Simulation summary

With r²SCAN, we obtain for orthorhombic Mg3 O4 Zn1 (No. 47) a largest phonon frequency in the Brillouin zone of 687 cm⁻¹, a highest zone-centre LO frequency of 687 cm⁻¹, a DOS-weighted average phonon frequency ωav of 367 cm⁻¹, a Debye temp. (from avg. phonon frequency) of 705 K, a widest phononic band gap of 0 cm⁻¹ and a zero-point energy of 68.3 meV atom⁻¹.

With r²SCAN, we obtain for CoInCrS3 (P21/m) (remark: may be too low, without LO-TO splitting) a largest phonon frequency in the Brillouin zone of 375 cm⁻¹.

Calculations on monoclinic Fe3 O14 P4 Sr1 (No. 14) with r2SCAN+U yield a largest phonon frequency in the Brillouin zone of 1224 cm⁻¹, a highest zone-centre LO frequency of 1224 cm⁻¹, a DOS-weighted average phonon frequency ωav of 480 cm⁻¹, a Debye temp. (from avg. phonon frequency) of 921 K, a widest phononic band gap of 179 cm⁻¹ and a zero-point energy of 89.3 meV atom⁻¹.

Calculations on rhombohedral Ag6 F12 P1 (No. 148) with r²SCAN (remark: may be too low, without LO-TO splitting) yield a largest phonon frequency in the Brillouin zone of 796 cm⁻¹.

With r²SCAN, we obtain for chalcopyrite CuGaSe2 a largest phonon frequency in the Brillouin zone of 261 cm⁻¹, a highest zone-centre LO frequency of 261 cm⁻¹, a DOS-weighted average phonon frequency ωav of 156 cm⁻¹, a Debye temp. (from avg. phonon frequency) of 298 K, a widest phononic band gap of 27 cm⁻¹ and a zero-point energy of 28.9 meV atom⁻¹. In the lab, it shows a Debye temperature of 275 K (chalcopyrite).

With r2SCAN+U, we obtain for Rb2CaMnF6 (Fm-3m) a largest phonon frequency in the Brillouin zone of 499 cm⁻¹, a DOS-weighted average phonon frequency ωav of 194 cm⁻¹, a Debye temp. (from avg. phonon frequency) of 373 K, a widest phononic band gap of 19 cm⁻¹, a zero-point energy of 36.1 meV atom⁻¹ and a specific isochoric heat capacity cv at T = 298 K of 0.597 J/(g K).

With r2SCAN+rVV10, we obtain for Rb3PbCl5 (Pnma) a largest phonon frequency in the Brillouin zone of 225 cm⁻¹, a highest zone-centre LO frequency of 225 cm⁻¹, a DOS-weighted average phonon frequency ωav of 105 cm⁻¹, a Debye temp. (from avg. phonon frequency) of 202 K, a widest phononic band gap of 0 cm⁻¹ and a zero-point energy of 19.6 meV atom⁻¹.

With r²SCAN, we obtain for cubic Co4 S8 Sn1 (No. 216) a largest phonon frequency in the Brillouin zone of 432 cm⁻¹, a DOS-weighted average phonon frequency ωav of 263 cm⁻¹, a Debye temp. (from avg. phonon frequency) of 504 K, a widest phononic band gap of 28 cm⁻¹, a zero-point energy of 48.9 meV atom⁻¹ and a specific isochoric heat capacity cv at T = 298 K of 0.459 J/(g K).

Calculations on tetragonal Se1 Te1 Zn2 (No. 115) with r2SCAN+rVV10 yield a largest phonon frequency in the Brillouin zone of 229 cm⁻¹, a highest zone-centre LO frequency of 229 cm⁻¹, a DOS-weighted average phonon frequency ωav of 141 cm⁻¹, a Debye temp. (from avg. phonon frequency) of 270 K, a widest phononic band gap of 0 cm⁻¹ and a zero-point energy of 26.2 meV atom⁻¹.

With r²SCAN, we obtain for MgSbF5 (P21/c) a largest phonon frequency in the Brillouin zone of 607 cm⁻¹, a highest zone-centre LO frequency of 607 cm⁻¹, a DOS-weighted average phonon frequency ωav of 265 cm⁻¹, a Debye temp. (from avg. phonon frequency) of 509 K, a widest phononic band gap of 0 cm⁻¹ and a zero-point energy of 49.4 meV atom⁻¹.

Calculations on monoclinic B1 Ba1 Bi1 O4 (No. 11) with r²SCAN yield a largest phonon frequency in the Brillouin zone of 991 cm⁻¹, a highest zone-centre LO frequency of 991 cm⁻¹, a DOS-weighted average phonon frequency ωav of 394 cm⁻¹, a Debye temp. (from avg. phonon frequency) of 757 K, a widest phononic band gap of 132 cm⁻¹ and a zero-point energy of 73.4 meV atom⁻¹.

Calculations on tetragonal Cu1 Ge2 Zr1 (No. 129) with r²SCAN yield a largest phonon frequency in the Brillouin zone of 260 cm⁻¹, a DOS-weighted average phonon frequency ωav of 165 cm⁻¹, a Debye temp. (from avg. phonon frequency) of 317 K, a widest phononic band gap of 0 cm⁻¹, a zero-point energy of 30.7 meV atom⁻¹ and a specific isochoric heat capacity cv at T = 298 K of 0.314 J/(g K).

With r2SCAN+U, we obtain for Sr2MnHfO6 (C2/m) a largest phonon frequency in the Brillouin zone of 831 cm⁻¹, a DOS-weighted average phonon frequency ωav of 326 cm⁻¹, a Debye temp. (from avg. phonon frequency) of 625 K, a zero-point energy of 60.6 meV atom⁻¹ and a specific isochoric heat capacity cv at T = 298 K of 0.392 J/(g K).

Calculations on orthorhombic Au2 Ca1 (No. 74) with r²SCAN yield a largest phonon frequency in the Brillouin zone of 209 cm⁻¹, a DOS-weighted average phonon frequency ωav of 99 cm⁻¹, a Debye temp. (from avg. phonon frequency) of 191 K, a widest phononic band gap of 0 cm⁻¹, a zero-point energy of 18.5 meV atom⁻¹ and a specific isochoric heat capacity cv at T = 298 K of 0.168 J/(g K).

With r²SCAN, we obtain for trigonal Ir1 La1 O6 Pd1 (No. 163) a largest phonon frequency in the Brillouin zone of 693 cm⁻¹, a DOS-weighted average phonon frequency ωav of 342 cm⁻¹, a Debye temp. (from avg. phonon frequency) of 657 K, a widest phononic band gap of 60 cm⁻¹, a zero-point energy of 63.7 meV atom⁻¹ and a specific isochoric heat capacity cv at T = 298 K of 0.326 J/(g K).

With r²SCAN, we obtain for rhombohedral Al4 Cd1 P4 Se1 (No. 160) a largest phonon frequency in the Brillouin zone of 481 cm⁻¹, a highest zone-centre LO frequency of 480 cm⁻¹, a DOS-weighted average phonon frequency ωav of 268 cm⁻¹, a Debye temp. (from avg. phonon frequency) of 514 K and a zero-point energy of 49.8 meV atom⁻¹.